First-principles data

triclinic C18H28Br2O2 (P-1)
functional: r²SCAN+rVV10
atomic volume: 9 Å3/atom

MgGa2SiAs4 (Fmm2)
functional: r2SCAN
atomic volume: 23 Å3/atom